DFT results

Crystal	Symmetry	System	Functional	Remark	Result
Ga2Al4Sb3As3	P3m1	-	MACE-MPA-0 (machine-learned potential)	-	frequency of the lowest Γ-point optical mode (negative values denote imaginary frequencies) 31.28 cm⁻¹
Ti2V3Al3 intermetallic	Pmmm	-	DFT (r2SCAN)	metallic, and in good metals electrons carry most of the heat	K/G 1.58; speed of sound (longitudinal) 6.94 km/s; speed of sound (transverse waves) 4.06 km/s; Debye sound velocity v_D 4.51 km/s; Θ_D 544 K; κ_L,min 1.4 W m⁻¹ K⁻¹
FeNi3Al4 intermetallic	P4/mmm	-	DFT (r2SCAN)	-	modulus of elasticity in shear 81.9 GPa; Young's modulus (Y) 209 GPa; ν 0.28; calculated density 5.89 g/cm^3; inverse volume compressibility 155 GPa; universal anisotropy factor A_U 1.8
Os3Ta on amorphous HfO2	-	-	r2SCAN with HSE06 band edges	a learned potential made the glass; doubtful	φ_Bp 3.74 eV
V5AlC2	Immm	-	PET-OMat-S (machine-learned potential)	-	volume 11.6 Å3/atom
HfTiAl2 intermetallic	P4/mmm	+1.5% [001]/[110] shear strain	hybrid DFT (HSE06)	-	density of states within about 0.2 eV of the Fermi energy 0.559 states/eV per atom; mean Fermi speed 5.319 10⁵ m/s; strain energy per atom 1.374 meV atom⁻¹; shearing stress 1.699 GPa
Ba2LuFeO6 (barium lutetium iron oxide)	Fm-3m	T = 600 K	r2SCAN+U	-	50% thermal conductivity accumulation frequency 63 cm⁻¹; 90% thermal conductivity accumulation frequency 205 cm⁻¹
LaScO3/BaTiO3 heterojunction, pseudomorphic on BaTiO3(001)	-	-	a dielectric-dependent hybrid + spin-orbit coupling	this method failed a lab check: barrier for electrons	conduction band discontinuity ΔE_c (positive if higher in BaTiO3) -2.801 eV
HfWSi (hafnium tungsten silicide)	Pnma	-	r2SCAN, for the best-conducting or the mean polarisation	above a zero of ε1 at 1.45 eV that is too damped to count	lowest plasmon energy (best-conducting or mean polarization) 21.53 eV
InS (indium sulfide)	R3m	-	r2SCAN and r2SCAN+rVV10	signs depend on the cell's orientation	r22 (electronic contribution) -2.53 pm/V; r33 (electronic contribution) -0.62 pm/V; r51 (electronic contribution) 0.10 pm/V; r13 (electronic contribution) 0.09 pm/V
C2H9BKN	P2_1/c	O at the N position (O_N)	r2SCAN+rVV10 with HSE06 band edges	-	zero-phonon line (ZPL) for electron capture at q = +1 3.13 eV; reorganisation energy λ for electron capture by a centre of charge +1 0.91 eV; ⟨ħω⟩ (e⁻ capture, initial q = +1) 131 meV; classical barrier for nonradiative electron capture in the +1 charge state 1.35 eV; photoluminescence peak energy for radiative recombination of a conduction-band electron with the defect in charge state +1 2.22 eV; emission linewidth at 300 K for electron capture by the +1 charge state 0.82 eV
Ti5RhSb2	I4/mcm	(210) surface	DFT (r2SCAN)	-	WF 4.03 eV